Simulation summary

Crystal & Symmetry & Case & Theory & Longest Au–neighbour distance in the first coordination sphere [Å] & Strain along the (001) plane normal [%] \\
\hline
B19 TiAu & Pmma & (001) plane strained biaxially by +0.5% & DFT (r2SCAN) & 2.976 & -0.459 \\